Computed values

formula & space group & functional & remark & result \\
\hline
Al4 C5 Y3 & P3m1, #156 & DFT-r2SCAN & the magnetic order is undecided & maximum on-site magnetic moment 0.57 μB; magnetization 0.07 T; magnitude of the spin polarization at the Fermi level 80 %; energy change from FM to the most stable non-FM ordering 0.6 meV per magnetic atom \\
Be1 Fe2 Si1 & P4/mmm, #123 & DFT-r2SCAN & - & maximum on-site magnetic moment 1.56 μB; magnetization 0.00 T; magnitude of the spin polarization at the Fermi level 0.0 %; energy change from FM to the most stable non-FM ordering -44 meV per magnetic atom \\
Cu2 Mn1 O3 & Cm, #8 & r2SCAN+U & - & maximum on-site magnetic moment 3.34 μB; magnetization 0.51 T; energy change from FM to the most stable non-FM ordering -29 meV per magnetic atom \\
C6 I2 Ni1 & R-3m, #166 & r2SCAN+rVV10 & the magnetic order is undecided & maximum on-site magnetic moment 1.45 μB; magnetization 0.15 T; magnitude of the spin polarization at the Fermi level 85 %; energy change from FM to the most stable non-FM ordering 0.0 meV per magnetic atom \\